Computed values

PBEsol, at the ground state's structure predicts that CaMgSiO4 olivine has an estimated energy separation from the Ce³⁺ 5d state to the conduction band minimum of 0.63 eV.